1. ordered Hf0.5Zr0.5O2 (P21, no. 4): DFT (r2SCAN) thermal expansion at 300 K (a) 5.4 ppm/K, thermal expansion at 300 K (b) 6.6 ppm/K, thermal expansion at 300 K (c) 8.5 ppm/K